Task: estimate the r²SCAN result for MgNi4Al3 (R-3m).
Answer: 450 nm reflectance 49 %, 550 nm reflectance 39 %, 633 nm reflectance 42 % and 650 nm reflectance 44 %

Q: What does r²SCAN give for Hf3VFe4 (P4/mmm)?
A: The 450 nm reflectance is 48 %, the 550 nm reflectance is 51 %, the 633 nm reflectance is 52 % and the 650 nm reflectance is 53 %.

Q: What does r²SCAN give for SrAgAu2In (I-4m2)?
A: The 450 nm reflectance is 64 %, the 550 nm reflectance is 67 %, the 633 nm reflectance is 75 % and the 650 nm reflectance is 74 %.

Task: estimate the r²SCAN result for Ca5Sn4 (C2/m).
Answer: 450 nm reflectance 51 %, 550 nm reflectance 50 %, 633 nm reflectance 48 % and 650 nm reflectance 48 %

Task: estimate the r²SCAN result for DyAl3 (Pm-3m).
Answer: 450 nm reflectance 64 %, 550 nm reflectance 60 %, 633 nm reflectance 60 % and 650 nm reflectance 59 %

Q: What does r²SCAN give for MgPdCuAu (F-43m)?
A: The 450 nm reflectance is 49 %, the 550 nm reflectance is 63 %, the 633 nm reflectance is 70 % and the 650 nm reflectance is 71 %.

Q: What does r2SCAN+rVV10 give for Ba2Au2SbAs (P-6m2)?
A: The 450 nm reflectance is 39 %, the 550 nm reflectance is 48 %, the 633 nm reflectance is 47 % and the 650 nm reflectance is 46 %.

Q: What does r²SCAN give for Ta3Ir (Pm-3n)?
A: The 450 nm reflectance is 68 %, the 550 nm reflectance is 62 %, the 633 nm reflectance is 60 % and the 650 nm reflectance is 60 %.

Task: estimate the r²SCAN result for Nb4Ga2N (Pbam).
Answer: 450 nm reflectance 52 %, 550 nm reflectance 53 %, 633 nm reflectance 53 % and 650 nm reflectance 53 %

Task: estimate the r²SCAN result for scandium disilicide (C2/m).
Answer: 450 nm reflectance 50 %, 550 nm reflectance 52 %, 633 nm reflectance 53 % and 650 nm reflectance 53 %

Task: estimate the r²SCAN result for Pd2TiIn (Fm-3m).
Answer: 450 nm reflectance 37 %, 550 nm reflectance 53 %, 633 nm reflectance 45 % and 650 nm reflectance 45 %

Task: estimate the r²SCAN result for YScIr2 (P4/mmm).
Answer: 450 nm reflectance 33 %, 550 nm reflectance 53 %, 633 nm reflectance 66 % and 650 nm reflectance 66 %

Q: What does r²SCAN give for Ti2NiB2 (P4/mbm)?
A: The 450 nm reflectance is 52 %, the 550 nm reflectance is 52 %, the 633 nm reflectance is 47 % and the 650 nm reflectance is 47 %.

Task: estimate the r²SCAN result for In3Ga2Sn3 (P-1).
Answer: 450 nm reflectance 82 %, 550 nm reflectance 82 %, 633 nm reflectance 82 % and 650 nm reflectance 82 %

Task: estimate the r²SCAN result for Sr2PtAu3Ga4 (P-4m2).
Answer: 450 nm reflectance 62 %, 550 nm reflectance 70 %, 633 nm reflectance 70 % and 650 nm reflectance 70 %

Task: estimate the r²SCAN result for La5Sn3Cl (P6_3/mcm).
Answer: 450 nm reflectance 41 %, 550 nm reflectance 47 %, 633 nm reflectance 43 % and 650 nm reflectance 43 %

Task: estimate the r²SCAN result for Sc6Ge2SiTe3 (C2/m).
Answer: 450 nm reflectance 40 %, 550 nm reflectance 39 %, 633 nm reflectance 44 % and 650 nm reflectance 45 %

Q: What does r²SCAN give for V2Co2Ir2ZnAl (P-4m2)?
A: The 450 nm reflectance is 58 %, the 550 nm reflectance is 61 %, the 633 nm reflectance is 54 % and the 650 nm reflectance is 54 %.

Q: What does r²SCAN give for Hf3Ni2RhAl3 (P-62m)?
A: The 450 nm reflectance is 54 %, the 550 nm reflectance is 57 %, the 633 nm reflectance is 55 % and the 650 nm reflectance is 54 %.

Q: What does r2SCAN+rVV10 give for Zr4AsTe5 (C2/m)?
A: The 450 nm reflectance is 30 %, the 550 nm reflectance is 40 %, the 633 nm reflectance is 48 % and the 650 nm reflectance is 49 %.

Task: estimate the r²SCAN result for Ba3Sr2Au4 (C2/m).
Answer: 450 nm reflectance 73 %, 550 nm reflectance 72 %, 633 nm reflectance 68 % and 650 nm reflectance 68 %

Task: estimate the r²SCAN result for LaScCu2Sn2 (P-3m1).
Answer: 450 nm reflectance 42 %, 550 nm reflectance 46 %, 633 nm reflectance 46 % and 650 nm reflectance 46 %

Q: What does r²SCAN give for Sc4BiSbSe2 (P2/m)?
A: The 450 nm reflectance is 39 %, the 550 nm reflectance is 37 %, the 633 nm reflectance is 35 % and the 650 nm reflectance is 35 %.

Task: estimate the r²SCAN result for CaYAgZn (P4mm).
Answer: 450 nm reflectance 39 %, 550 nm reflectance 47 %, 633 nm reflectance 55 % and 650 nm reflectance 60 %